{"formula": "tetragonal La4Mn3RuSi4", "sg": "P-4m2, tetragonal", "xc": "r²SCAN", "electrons per atom (filled shells, La 5d)": 2.3, "band centre from the Fermi level (filled shells, La 5d) [eV]": -1.98, "electrons per atom (filled shells, La 4f)": 0.2, "band centre from the Fermi level (filled shells, La 4f) [eV]": -1.62, "electrons per atom (filled shells, Mn 3d)": 5.6, "band centre from the Fermi level (filled shells, Mn 3d) [eV]": -3.12}
{"formula": "tetragonal Fr2PdI2Cl4", "sg": "I4/mmm, tetragonal", "xc": "r2SCAN+rVV10", "volume [Å³ per atom]": 33}
{"formula": "non-crystalline Hf18.18N18.18O45.45Si18.18", "case": "As-for-Si substitution (As_Si), mean over sites", "xc": "HSE06", "remark": "this method missed its lab check in oxides; a learned potential made the glass; only 1 of 6 sites gave a value", "vertical level above valence band (charge +1 to 0) [eV]": 4.12, "vertical level below conduction band (charge +1 to 0) [eV]": 0.51}
{"formula": "orthorhombic CaLaSn4", "sg": "Cmcm, orthorhombic", "xc": "r²SCAN", "formation energy [eV per atom]": -0.6}
{"formula": "KFeRhSe3", "sg": "P-1", "xc": "r²SCAN", "volume [Å³ per atom]": 23}
{"formula": "TlSe-type TlS", "case": "(100) face, S termination above 2 Tl, from the bulk band edges", "xc": "r2SCAN+rVV10", "surface electron affinity [eV]": 5.0}
{"formula": "rhombohedral Mg2GaSbO6", "sg": "R3, rhombohedral", "xc": "r²SCAN", "elastic constant (C11) [GPa]": 330, "elastic constant (C12) [GPa]": 129, "elastic constant (C13) [GPa]": 107, "elastic constant (C33) [GPa]": 312, "elastic constant (C44) [GPa]": 91.6, "elastic constant (C14) [GPa]": 14.2}
{"formula": "monoclinic Na3In(PO4)2", "sg": "P2_1/c, monoclinic", "xc": "r2SCAN + spin-orbit coupling", "valence spin splitting [meV]": 0.00, "valence spin splitting coefficient α [eV Å]": 0.00, "conduction spin splitting [meV]": 0.00, "conduction spin splitting coefficient α [eV Å]": 0.00}
{"formula": "BaSr2Au", "sg": "R-3m", "xc": "r²SCAN", "volume [Å³ per atom]": 49}
{"formula": "PdAu5In2", "sg": "Pbam", "xc": "SCAN+rVV10", "density of states within about 0.4 eV of the Fermi level [states/eV per atom]": 0.359}
{"formula": "HMnCl3", "sg": "P-1", "case": "sheet, 1 layer", "xc": "rVV10", "remark": "not the ground state", "cleavage energy [J/m²]": 0.2}
{"formula": "orthorhombic ZnNiPtO4", "sg": "Imma, orthorhombic", "case": "temperature: 300, grain: 50", "xc": "Boltzmann equation in PET-OMat, on a structure that the potential relaxed and DFT didn't", "mean lattice thermal conductivity in grains of 50 nm at 300 K by the Boltzmann equation in a learned potential [W/(m K)]": 8.33}
{"formula": "2H-Ge0.5Si0.5", "case": "p-type conduction", "xc": "HSE06 + spin-orbit coupling", "highest power factor over relaxation time (with a coefficient of at least 100 microvolt per K, 300 K) [×10¹⁰ W/(m K² s)]": 3.8, "highest power factor over relaxation time (with a coefficient of at least 100 microvolt per K, 600 K) [×10¹⁰ W/(m K² s)]": 12, "highest power factor over relaxation time (with a coefficient of at least 100 microvolt per K, 900 K) [×10¹⁰ W/(m K² s)]": 25}
{"formula": "monoclinic Na3Nd2YTe6", "sg": "C2/m, monoclinic", "xc": "r2SCAN+rVV10 shifted to the HSE06 gap", "refractive index at long wavelengths": 2.63, "electronic permittivity": 6.92, "refractive index at 589 nm": 3.00, "birefringence at long wavelengths": 0.168, "birefringence at 589 nm": 0.313, "onset of direct absorption at 1 per μm [eV]": 2.73}
{"formula": "orthorhombic Ti3SnO8", "sg": "Immm, orthorhombic", "case": "conduction electrons", "xc": "r2SCAN + spin-orbit coupling", "Seebeck coefficient at 600 K (doping 1e+18 per cm³) [μV/K]": -684, "Seebeck coefficient at 600 K (doping 1e+19 per cm³) [μV/K]": -486, "Seebeck coefficient at 600 K (doping 1e+20 per cm³) [μV/K]": -295, "Seebeck coefficient at 600 K (doping 1e+21 per cm³) [μV/K]": -134}
{"formula": "Mn5Co", "sg": "Cmmm", "xc": "r²SCAN", "bulk modulus [GPa]": 97}